DFT results

PET-MAD-S 1.6 (machine-learned potential) gives Zn$_{2}$BeTe$_{2}$Se [Cm, No. 8] a K$_{0}$ of 53 GPa.
r²SCAN predicts that Sn$_{2}$NbTa$_{5}$ [P-4m2, No. 115] has a K$_{0}$ of 188 GPa.
MACE-MPA-0 (machine-learned potential) gives RuH3 [Pm-3m] (on the lattice of FeH3) a K$_{0}$ of 528 GPa.
GGA-PBEsol predicts that ZrBa$_{2}$O$_{4}$ [I4/mmm, No. 139] (cell parameters taken from Ba$_{2}$AlO$_{4}$) has a K$_{0}$ of 226 GPa.